First-principles data

Crystal & Space group & Method & Result \\
\hline
CuNiGaF6 & P-31c & r2SCAN+U & mean Bader charge (Cu) 0.89 e; mean Bader charge (Ni) 1.47 e; mean Bader charge (Ga) 2.18 e; mean Bader charge (F) -0.76 e \\
K$_{2}$FeSO$_{4}$F$_{3}$ & #60 & r2SCAN+U & mean Bader charge (K) 0.91 e; mean Bader charge (Fe) 2.10 e; mean Bader charge (S) 4.07 e; mean Bader charge (O) -1.42 e; mean Bader charge (F) -0.77 e \\
scandium zirconium telluride ScZr$_{4}$Te$_{8}$ & #166 & r2SCAN+rVV10 & mean Bader charge (Sc) 1.62 e; mean Bader charge (Zr) 1.68 e; mean Bader charge (Te) -1.04 e \\
C$_{14}$H$_{12}$N$_{2}$O & #2 & r2SCAN+rVV10 & mean Bader charge (C) 0.19 e; mean Bader charge (H) 0.10 e; mean Bader charge (O) -1.26 e; mean Bader charge (N) -1.33 e \\
calcium silver chromium fluoride CaAg$_{2}$CrF$_{8}$ & #10 & r2SCAN+U & mean Bader charge (Ag) 1.06 e; mean Bader charge (Ca) 1.70 e; mean Bader charge (Cr) 2.08 e; mean Bader charge (F) -0.74 e \\
radium zinc antimonide Ra$_{2}$ZnSb$_{2}$ & #72 & r2SCAN+rVV10 & mean Bader charge (Ra) 1.33 e; mean Bader charge (Zn) 0.18 e; mean Bader charge (Sb) -1.42 e \\
hafnium manganese boride HfMn$_{2}$B$_{2}$ & #139 & r²SCAN & mean Bader charge (Hf) 1.76 e; mean Bader charge (Mn) 0.29 e; mean Bader charge (B) -1.17 e \\
Pd6Ag5Bi & Immm & r²SCAN & mean Bader charge (Pd) -0.19 e; mean Bader charge (Ag) 0.10 e; mean Bader charge (Bi) 0.65 e \\